DFT results

According to r2SCAN, the (10-11) surface of YTi6Sn4 (R-3m) (9.6 Å film) has a density of states within about 0.2 eV of the Fermi level of 1.084 states/eV per atom.
At the phonons at Γ and the response to a field (r2SCAN) level, BiPdSbO6 (P312) shows a static permittivity, as AMSET was given it of 23.4 and a polar phonon's effective energy of 40 meV.
According to r2SCAN, Y$_2$NiPdGa$_4$ (Amm2, no. 38) has an electrons per atom (filled shells, Y 4d) of 2.1, a band centre from the Fermi level (filled shells, Y 4d) of -2.49 eV, an electrons per atom (filled shells, Ni 3d) of 8.8, a band centre from the Fermi level (filled shells, Ni 3d) of -1.79 eV, an electrons per atom (filled shells, Pd 4d) of 9.2 and a band centre from the Fermi level (filled shells, Pd 4d) of -3.73 eV.
According to r2SCAN, VCrCoIr (Pmmm, no. 47) has a unscreened plasma energy of free electrons of 4.14 eV, a least unscreened plasma energy over polarisations of 2.90 eV, a lowest plasmon of 12.57 eV, a sunlight absorbed by an opaque piece of 36 %, a daylight through a 10 nm film of 12 % and a width of hyperbolic range of 0.00 eV.
At the HSE06 level, CsKEu$_2$Bi$_2$ (P4mm, no. 99) shows a calculated least direct gap of 1.26 eV.
At the r2SCAN level, MgNi$_6$As$_4$ (P$\bar{6}$m2, no. 187) shows a unscreened plasma energy of free electrons of 3.56 eV, a least unscreened plasma energy over polarisations of 3.17 eV, a lowest plasmon of 19.14 eV, a plasmonic quality −ε1/ε2 at 633 nm of 0.02, a sunlight absorbed by an opaque piece of 43 % and a daylight through a 10 nm film of 33 %.
At the EV93 level, Zr$_3$TaS$_8$ (R$\bar{3}$m, no. 166) shows a density of states within about 0.4 eV of the Fermi level of 0.334 states/eV per atom.
According to r2SCAN with HSE06 band edges, interstitial S in Ag$_4$P$_2$S$_7$ (C2/c, no. 15) has a transition level above valence band (+1/0) of 0.51 eV, a transition level below conduction band (+1/0) of 2.39 eV, a transition level above valence band (0/-2) of 1.98 eV and a transition level below conduction band (0/-2) of 0.92 eV.
According to r2SCAN, CeCoSb2 (P4/nmm) has a mean Bader charge (Ce) of 1.47 e, a mean Bader charge (Co) of -0.25 e and a mean Bader charge (Sb) of -0.61 e.
According to r2SCAN, Ga$_3$AlO$_6$ (P$\bar{1}$, no. 2) has an electron Frohlich coupling of 1.37, an electron polaron binding of 109 meV, an electron polaron mass of 0.39 m_e and a mean longitudinal polar phonon of 78 meV.
At the r2SCAN level, La$_5$NiGe$_2$ (Pbam, no. 55) shows a unscreened plasma energy of free electrons of 1.77 eV, a least unscreened plasma energy over polarisations of 1.08 eV, a lowest plasmon of 12.54 eV, a sunlight absorbed by an opaque piece of 46 %, a daylight through a 10 nm film of 27 % and a width of hyperbolic range of 0.00 eV.
At the r2SCAN level, La3Ga5ZrO14 (P321) shows a rms displacement at 298 K (O, c) of 0.091 Å and a rms displacement at 298 K (O, perpendicular to c) of 0.104 Å.
At the r2SCAN+rVV10 level, YScC (P2$_1$/m, no. 11) shows a field gradient Vzz (C) of 0.78 ×10²¹ V/m² and a field gradient's asymmetry (C) of 0.02.
At the r2SCAN with HSE06 band edges level, a Pm-on-Ca substitution in Ca$_2$VO$_4$Cl (Pbcm, no. 57) (crystallographic site 4c, frac. coords. [0.12, 0.25, 0]) (remark: further charges may be stable) shows a zero phonon line (hole capture at charge 0) of 3.89 eV, a relaxation energy (hole capture at charge 0) of 0.76 eV, a mean phonon energy (hole capture at charge 0) of 79 meV and an emission peak if radiative (hole capture at charge 0) of 3.12 eV.
At the r2SCAN level, TlAgO$_2$ (R$\bar{3}$m, no. 166) shows a bulk modulus of 105 GPa.
According to r2SCAN, SrRuZnP (P4/nmm) has a daylight through a 10 nm film of 37 %, a width of hyperbolic range of 0.32 eV and a mean interband ε2 from 800 to 2500 nm of 20.
At the r2SCAN+rVV10 with HSE06 band edges level, Si on Sb's site in BaSb2F12 (P-1) (remark: further charges may be stable) shows a zero phonon line (electron capture at charge 0) of 3.08 eV, a relaxation energy (electron capture at charge 0) of 2.24 eV, a mean phonon energy (electron capture at charge 0) of 67 meV, a lower bound on the Huang Rhys factor (electron capture at charge 0) of 33.3 and a classical barrier to nonradiative capture (electron capture at charge 0) of 0.08 eV.
At the r2SCAN+rVV10 level, Cd$_2$MnI$_5$Cl (Cm, no. 8) (+1.5% strain applied along the [100] axis) shows a largest spin moment on one atom of 4.530 μB, an energy relative to the unstrained cell of 0.928 meV/atom and a uniaxial stress, positive in tension of 0.578 GPa.
At the r2SCAN level, IrPd$_4$Al$_5$ (P4/mmm, no. 123) shows a states at Fermi level with spin-orbit coupling of 0.27 per eV per atom.
According to PBEsol, Mg$_3$YPd$_4$ (P4/mmm, no. 123) has a lowest optical phonon at the zone centre (negative if imaginary) of 51.79 cm⁻¹.
At the r2SCAN+rVV10 level, C$_{11}$H$_{10}$N$_2$O$_5$S (P$\bar{1}$, no. 2) shows a field gradient Vzz (S) of 6.47 ×10²¹ V/m², a field gradient's asymmetry (S) of 0.98, a quadrupole coupling size (S) of 10.9 MHz and a highest NQR line (S) of 6.24 MHz.
According to HSE06, La$_7$Mo$_7$O$_{30}$ (R$\bar{3}$, no. 148) has a calculated band gap of 1.14 eV.
According to HSE06, EuLi$_4$P$_3$ (P4/mmm, no. 123) has a calculated band gap of 0.00 eV.
According to r2SCAN shifted to the HSE06 gap, CmOCl (P4/nmm, no. 129) has an onset of direct absorption at 1 per μm of 5.72 eV, a calculated onset above band gap of 0.39 eV, an onset of direct absorption at 10 per μm of 6.07 eV, a direct absorption at 589 nm of 0.00 per μm and an efficiency of an ideal solar cell 0.5 μm thick by direct absorption of 0.0 %.